formula; symmetry; theory; result; expt.
monoclinic Ca₂BiMnO₆; P2₁/m; r2SCAN+U; "Néel temperature 49 K; mean-field transition temperature TMF 77 K; Weiss constant θ 36 K; magnon bandwidth W 16 meV; spin-wave velocity along the fastest direction 2.9 km s⁻¹; slowest magnon speed 1.2 km s⁻¹"; -
cubic perovskite KMnF₃; Pm3̄m; r2SCAN+U; "Néel temperature 87 K; mean-field transition temperature TMF 123 K; Weiss constant θ -134 K; magnon bandwidth W 13 meV; spin-wave velocity along the fastest direction 4.7 km s⁻¹"; Néel temperature = 88 K (approximate value), Curie-Weiss temperature = -158 K
tetragonal Y₂IrO₆; P4₂/mnm; r2SCAN; "Néel temperature 58 K; mean-field transition temperature TMF 137 K; Weiss constant θ -219 K; magnon bandwidth W 31 meV; spin-wave velocity along the fastest direction 16 km s⁻¹"; -
NiCo2O4; Imma; r2SCAN+U; "Néel temperature 78 K; mean-field transition temperature TMF 124 K; Weiss constant θ -75 K; magnon bandwidth W 50 meV; spin-wave velocity along the fastest direction 16 km s⁻¹; slowest magnon speed 8.2 km s⁻¹"; -